Calculated properties

When C12H13F3N2O4 [P21] is calculated with r2SCAN+rVV10, the density of states effective mass for electrons is 5.6 mₑ, the effective density of states for electrons at T = 300 K is 3.3e+20 per cm³, the energy distance from the lowest conduction band to the next is 0.01 eV, the hole mass is 13 mₑ, the hole density-of-states effective mass is 11 mₑ and the 300 K effective density of valence-band states N<sub>V</sub> is 8.9e+20 per cm³.
When PdMg<sub>2</sub>O<sub>4</sub> [Cmmm] is calculated with vdW-DF3-opt1, the lowest zone-centre optic mode frequency (negative when imaginary) is 163.7 cm⁻¹.
We ran r2SCAN meta-GGA on InPd<sub>8</sub>Si<sub>2</sub> [C2/m] and found that its ⟨ε<sub>2</sub>^inter⟩ (800–2500 nm) is 39.
We ran r2SCAN meta-GGA on InAuBa<sub>3</sub> [Fmmm] and found that its Bader volume averaged over Ba sites is 32.8 Å3, its Bader volume averaged over Au sites is 41.5 Å3 and its Bader volume averaged over In sites is 51.6 Å3.
When P6<sub>3</sub>mc InN(11-20)/F-43m LiAlGe(110) is calculated with r2SCAN+rVV10 with HSE06 band edges, the VBO (film relative to the substrate) is -1.39 eV and the CBO (film relative to the substrate) is -1.04 eV.
When Al<sub>3</sub>Ir [Cmcm] is calculated with GGA-PBEsol, the room-temperature resistivity is 15.9 μΩ·cm.
We ran r2SCAN meta-GGA on Co<sub>2</sub>Hf<sub>7</sub>As<sub>2</sub> [Imm2] and found that its V/N is 18.8 Å^3/atom.
When SnPtSc(110) [F-43m] (6.7 Å film) is calculated with PET-OMat-S (machine-learned potential), the surface energy per unit area is 1.14 J/m².
We ran GGA-PBEsol on chalcopyrite SnCdAs<sub>2</sub> [I-42d] and found that its heat of formation is -0.09 eV atom⁻¹. As measured, it has a formation enthalpy of -60.7 kJ/mol.
We ran r2SCAN+U on MnCoYBaO<sub>5</sub> [Cm] (remark: may be too low, without LO-TO splitting) and found that its ω<sub>max</sub> is 542 cm⁻¹.
When C<sub>6</sub>H<sub>13</sub>ClN<sub>2</sub> [Cmc2<sub>1</sub>] is calculated with r2SCAN+rVV10, the shortest H–N bond length is 1.06 Å, the shortest C–H bond length is 1.09 Å, the shortest C–N bond length is 1.47 Å and the shortest H–Cl bond length is 2.01 Å.
When SnCaBaSb<sub>2</sub> [Cmc2<sub>1</sub>] is calculated with r2SCAN+rVV10, the vibrational free energy at 50 K is 16 meV atom⁻¹, the vibrational free energy at 100 K is 8 meV atom⁻¹, the vibrational free energy at 200 K is -24 meV atom⁻¹, the vibrational free energy at 298 K is -67 meV atom⁻¹, the vibrational free energy at 600 K is -245 meV atom⁻¹ and the vibrational free energy at 1000 K is -541 meV atom⁻¹.
When CaSO4 [P-3] is calculated with r2SCAN meta-GGA, the heat of formation is -2.27 eV atom⁻¹. In experiments on CaSO4 (Cmcm), the formation enthalpy is -1432.7 kJ/mol (298 K).
When Ho8PdCu8Pb7 [Fmm2] is calculated with r2SCAN meta-GGA (remark: 4f moments left out), the net magnetic moment μ is 0.00 μB per atom.
We ran r2SCAN with HSE06 band edges on interstitial Zn in CdZnO2 [Pna21] (in the growth that favours it most) (remark: further charges may be stable) and found that its formation energy in the +2 charge state with the Fermi level at the valence band maximum is -1.59 eV and its formation energy in the 0 charge state with the Fermi level at the valence band maximum is 1.52 eV.
When Ca2MnCrN4 [Pmmn] is calculated with r2SCAN meta-GGA, the Mn NQCC (absolute value) is 34.5 MHz, the highest-frequency Mn NQR line is 10.2 MHz, the V<sub>zz</sub>(Cr) is -4.49 ×10²¹ V/m², the (V<sub>xx</sub> − V<sub>yy</sub>)/V<sub>zz</sub> at the Cr site is 0.01, the Cr NQCC (absolute value) is 16.3 MHz and the highest-frequency Cr NQR line is 8.15 MHz.
When HfCs<sub>2</sub>O<sub>3</sub>(100) [Cmcm] is calculated with r2SCAN+rVV10, the surface energy per unit area is 0.46 J/m².
We ran r2SCAN+rVV10 on TaBa<sub>3</sub>NaS<sub>6</sub> [R-3c] and found that its vibrational free energy at 50 K is 30 meV atom⁻¹, its vibrational free energy at 100 K is 26 meV atom⁻¹, its vibrational free energy at 200 K is 6 meV atom⁻¹, its vibrational free energy at 298 K is -25 meV atom⁻¹, its vibrational free energy at 600 K is -163 meV atom⁻¹ and its vibrational free energy at 1000 K is -405 meV atom⁻¹.
When NbAs [P-6m2] is calculated with r2SCAN meta-GGA, the Nb 4d partial density of states at the Fermi level per eV per Nb atom is 0.33, the As 4s partial density of states at the Fermi level per eV per As atom is 0.001 and the As 4p partial density of states at the Fermi level per eV per As atom is 0.019.
When Al<sub>8</sub>Ag<sub>3</sub>La<sub>3</sub> [Immm] is calculated with r2SCAN meta-GGA, the ⟨ε<sub>2</sub>^inter⟩ (800–2500 nm) is 44.
When HgPbS<sub>2</sub> [P3m1] (at 2 GPa) is calculated with r2SCAN meta-GGA, the V/N is 29.1 Å^3/atom.
We ran r2SCAN+rVV10 on K3SnIrCl8 [Pmn21] and found that its elastic stiffness constant C<sub>44</sub> is 10.5 GPa, its elastic stiffness constant C<sub>55</sub> is 11.5 GPa and its elastic stiffness constant C<sub>66</sub> is 9.3 GPa.
We ran r2SCAN+rVV10 on PuCaNa<sub>2</sub>Br<sub>8</sub> [P2/m] and found that its hole effective mass m<sub>h</sub>* at 12° to the [101] axis is 7.9 mₑ and its hole effective mass m<sub>h</sub>* at 8° to the [10−1] axis is 9.5 mₑ.
When VNa<sub>2</sub>Br<sub>2</sub>Cl<sub>2</sub> [Cmmm] is calculated with r2SCAN+U+rVV10, the heat of formation is -1.71 eV atom⁻¹.